Crystal; Space group; Theory; Magnetic moment [μB per formula unit]
Re4TaTi3; Im-3m; DFT-r2SCAN; 0.00
FeMgCa3NaSi4O14; P1; r2SCAN+U; 5.00
Nb3KO8; Cmcm; DFT-r2SCAN; 0.00
2H-MoS2; -; r2SCAN+D4; 0.00
InZn2O4; P2/m; DFT-r2SCAN; 0.00
marcasite FeTe2; -; DFT-r2SCAN; 0.00
Ta14TlGa3SnC10; P3m1; DFT-r2SCAN; 0.00
Pt3CoCa2Si4; P-4m2; DFT-r2SCAN; 0.00